First-principles data

Cu₂MgBa (R-3m) | r²SCAN (remark: without LO-TO splitting) | highest-frequency Γ mode without LO–TO splitting: 280 1/cm
VSe₂ (P-6m2) | r2SCAN + SOC | magneto-crystalline anisotropy energy density K_MCA: -0.92 MJ/m³ | magnetocrystalline energy: -0.36 meV per magnetic atom
Co₄NbTi₃ (P4/mmm) | r²SCAN | D(E) averaged from about 0.4 eV below to about 0.4 eV above EF: 1.023 states/eV per atom
ordered Al₂Hf₀.₅Ti₀.₅O₅ (Amm2) | GGA-PBEsol (remark: doubtful) | electron band mass: 3.94 m0
Bi₅Ca₈Sb (I-4) | r2SCAN+rVV10 | resistivity–mean free path product along the worst axis: 40.5 ×10⁻¹⁶ Ω m²
Mn₂CaN₃ (P2/c) | r²SCAN | mean atomic volume: 12.2 Å³ per atom
β-Al₀.₂₅In₀.₂₅Ga₁.₅O₃/β-Ga₂O₃ interface (substrate: β-Ga₂O₃(001)) | a dielectric-dependent hybrid + SOC | conduction band offset ΔEc (positive if lower in β-Al₀.₂₅In₀.₂₅Ga₁.₅O₃): -0.00262 eV | theoretical band gap Eg of β-Al₀.₂₅In₀.₂₅Ga₁.₅O₃: 5.04 eV | theoretical band gap Eg of β-Ga₂O₃: 5.04 eV
IrSb₂ (P2₁/c), at 600 K | r²SCAN | phonon frequency at which cumulative κ_lat reaches 50% of the total: 59 1/cm | phonon frequency at which cumulative κ_lat reaches 90% of the total: 118 1/cm